Task: estimate the r²SCAN result for YScNpO6 (P-31c).
Answer: closest Np–O contact distance 2.06 Å, closest Sc–O contact distance 2.11 Å and closest Y–O contact distance 2.31 Å

Task: estimate the r²SCAN result for Ca3AgO4 (Cmmm).
Answer: closest Ag–O contact distance 2.22 Å and closest Ca–O contact distance 2.30 Å

Q: What does r2SCAN+U give for CdNpF6 (Fm-3m)?
A: The closest Np–F contact distance is 2.17 Å and the closest Cd–F contact distance is 2.22 Å.

Q: What does r2SCAN+rVV10 give for Br₃Eu₃Sb (Pm3̄m)?
A: The closest Eu–Br contact distance is 3.13 Å and the closest Eu–Sb contact distance is 3.13 Å.